DFT results

r²SCAN+U run on BaCeTi2O5 (P4/mmm) finished: ΔE_f = -3.23 eV/atom
DFT-r2SCAN run on ScIn3S6 (P-31c) finished: ΔE_f = -1.03 eV/atom
DFT-r2SCAN run on NiPd6Sn (P4/mmm) finished: ΔE_f = -0.21 eV/atom
DFT-r2SCAN run on Co₂PdRhSe₆ (R3) finished: ΔE_f = -0.33 eV/atom